According to GAM, Si<sub>2</sub>Ge in #96 has a unit cell volume of 231.0 Å³ and a number of atoms in the cell of 12.
At the r2SCAN level, ThIr2As in P21/c shows a unit-cell volume (Z = 4) of 314.7 Å³ and a volume per atom of 19.67 Å³.